Compound; Symmetry; Method; Result
L12 Fe3Ga; -; MACE-MPA-0 (machine-learned potential); unit cell volume (Z = 1) 49.04 Å³
Cr3Ge; Cmmm, orthorhombic; DFT (PBEsol); "unit cell volume (8 atoms) 96.28 Å³; volume per atom 12.04 Å³"
platinum monosulfide (PtS); P4_2/mmc, tetragonal; DFT (PBEsol); "unit cell volume 73.07 Å³; number of formula units Z 2"
ScAlN2; P3m1; PET-OMAD-S (machine-learned potential); "unit cell volume 49.02 Å³; number of formula units Z 1"
In3AlN2Sb2; Pmm2, orthorhombic; PET-MAD-S 1.6 (machine-learned potential); "unit cell volume 176.3 Å³; number of formula units Z 1"
sodium hydrogen selenide (NaHSe); P2_1/m, monoclinic; HISS; "unit cell volume 116.7 Å³; number of formula units Z 2; volume per atom 19.46 Å³"
Rb3CoH6; Fm-3m, cubic; N12; "unit cell volume (40 atoms) 612.0 Å³; volume per atom 15.30 Å³"
CdAtCl; C2, monoclinic; PET-MAD-S 1.6 (machine-learned potential); "unit cell volume 470.7 Å³; number of atoms in the cell 12; volume per atom 39.22 Å³"